crystal & symmetry & system & theory & result \\
\hline
rhombohedral double perovskite Sr$_{2}$CrOsO$_{6}$ & - & at T = 300 K & r²SCAN+U & lattice thermal conductivity κ$_{L}$ of an individual 100 nm crystallite along the a axis 3.2 W m-1 K-1; phonon thermal conductivity in the b direction inside one 100 nm grain 3.2 W m-1 K-1; intragrain lattice thermal conductivity along c for a grain size of 100 nm 3.5 W m-1 K-1 \\
In$_{31}$TcTe$_{16}$S$_{32}$(0 1 0) & P1 & - & r²SCAN+rVV10 & surface formation energy 0.5 J/m2 \\
Sc$_{6}$Au$_{4}$AlIn & I4/mmm & - & LDA (VWN) & density of states N(E) averaged over approximately E$_{F}$ ± 0.4 eV 0.799 states/eV per atom \\
Na$_{2}$Cd(SO$_{4}$)$_{2}$ & C2/c & - & r²SCAN+rVV10 & K$_{0}$ 54 GPa \\